First-principles data

* Ti3TaP2 (space group I4mm): PET-OMat-S (machine-learned potential) conventional cell volume (Z = 2) 177.9 Å³
* ordered Hf0.5Ti0.5Ru (space group P4/mmm): DFT (LDA) unit cell volume 59.97 Å³, number of atoms in the cell 4
* Y4Co2Pd (space group C2/m): DFT (r2SCAN) volume of the conventional unit cell 303.0 Å³, number of formula units Z 2, volume per atom 21.65 Å³
* ScGeNbO6 (space group P21/c): DFT (r2SCAN) unit-cell volume 387.4 Å³, number of atoms in the cell 36, volume per atom 10.76 Å³
* Au3Ag2MgSr (space group C2): N12 unit-cell volume 281.5 Å³, number of atoms in the cell 14, volume per atom 20.11 Å³
* half-Heusler AlLiSi: DFT-PBE conventional cell volume (12 atoms) 210.7 Å³
* Sc3BTl (space group Pm-3m): DFT (LDA) unit-cell volume (5 atoms) 95.69 Å³
* Fr2KBr3 (space group P-3m1): DFT-PBEsol unit cell volume 265.4 Å³, number of formula units Z 1
* MoSb2O6 (space group Fmm2): r²SCAN+D4 volume of the unit cell 509.4 Å³, number of atoms in the cell 36
* PtTiO4 (space group P2/m): SevenNet-l3i5 (machine-learned potential) unit-cell volume 66.30 Å³, number of atoms in the cell 6
* Pt6FeMn (space group I4/mmm): MACE-MPA-0 (machine-learned potential) unit cell volume (Z = 2) 241.4 Å³
* ZrCaO2I2 (space group P4mm): DFT (LDA) conventional cell volume (6 atoms) 127.3 Å³
* ZrSi2O6 (space group C2/c): DFT (r2SCAN) volume of the conventional unit cell 462.2 Å³, number of atoms in the cell 36, volume per atom 12.84 Å³
* RbLiCrO4 (space group P63): r²SCAN+rVV10 unit cell volume (14 atoms) 223.4 Å³, volume per atom 15.96 Å³
* NiAgIn2 (space group Imm2): DFT-PBEsol unit cell volume (8 atoms) 146.1 Å³
* SiSbTe3 (space group Cm): rev-vdW-DF2 unit cell volume 290.3 Å³, number of atoms in the cell 10, volume per atom 29.03 Å³